Calculated properties

WC predicts that MnNi4Si6 (I-42m) (remark: another spin order may be lower) has a magnetic moment per formula unit of 3.68 μB.
r2SCAN+rVV10 gives KAg2VS4 (I-42m) a magnetic moment per formula unit of 0.00 μB.
DFT-r2SCAN predicts that Mg2FeRh4Ge (P4/mmm) has a magnetic moment per formula unit of 4.59 μB.
WC predicts that bismuth ferrite (BiFeO3) (R-3c) (remark: other calculations of this phase find no net moment) has a magnetic moment per formula unit of 3.94 μB.
DFT-r2SCAN predicts that Cr2Si (P31m) has a magnetic moment per formula unit of 0.00 μB.
DFT-r2SCAN gives Ta2VCo (Fm-3m) a magnetic moment per formula unit of 0.14 μB.
DFT-PBE predicts that ZrTi3VN5 (I4mm) (remark: another spin order may be lower) has a magnetic moment per formula unit of 0.67 μB.
r2SCAN+U gives Sr2CuO2F2 (I4/mmm) a magnetic moment per formula unit of 0.00 μB.
DFT-HSE06 predicts that LaHfN2F (Imma) has a magnetic moment per formula unit of 0.00 μB.
DFT-r2SCAN gives Sr2BiVO6 (Cmc21) a magnetic moment per formula unit of 0.00 μB.
DFT-r2SCAN predicts that Co5Ni3Pt7 (Cmmm) (remark: the magnetic order is undecided) has a magnetic moment per formula unit of 15.25 μB.
r2SCAN+U gives CoTiTa2O8 (C2/m) a magnetic moment per formula unit of 0.00 μB.
DFT-PBE gives HfTiMo (Imma) a magnetic moment per formula unit of 0.00 μB.
r2SCAN+rVV10 gives CdInSbTe (Pca21) a magnetic moment per formula unit of 0.00 μB.
DFT-r2SCAN predicts that D019 MgCd3 has a magnetic moment per formula unit of 0.00 μB.
r2SCAN+D4 predicts that SiIF3 (P21/m) has a magnetic moment per formula unit of 0.00 μB.
DFT-r2SCAN predicts that ScTi5Rh6 (Cmmm) has a magnetic moment per formula unit of 0.00 μB.
DFT-r2SCAN predicts that Sc6Rh5 (I4/mmm) (remark: the magnetic order is undecided) has a magnetic moment per formula unit of 1.39 μB.
r2SCAN+U predicts that Ba3Mo2O9 (P63/mmc) has a magnetic moment per formula unit of 0.00 μB.
DFT-r2SCAN gives Ag7Au8As (I4/mmm) a magnetic moment per formula unit of 0.00 μB.
r2SCAN+rVV10 gives FrNpSe2 (P63/mmc) a magnetic moment per formula unit of 0.00 μB.
DFT-PBE predicts that Nb4MoC5 (I4/m) has a magnetic moment per formula unit of 0.00 μB.
DFT-r2SCAN gives cesium copper tribromide (CsCuBr3) (P63/mmc) (remark: another spin order may be lower) a magnetic moment per formula unit of 1.0 μB.
r2SCANh gives Y8SnTa3O21 (C2) a magnetic moment per formula unit of 0.00 μB.